With r²SCAN, we obtain for the Y-Pd-Cu-Ag compound YPd2Cu2Ag (Imm2, orthorhombic) a volume of the unit cell (Z = 2) of 193.9 Å³.
Calculations on Cd3ZnTe2Se2 (Pm, monoclinic) with GGA-PBEsol yield a volume of the unit cell (8 atoms) of 234.7 Å³.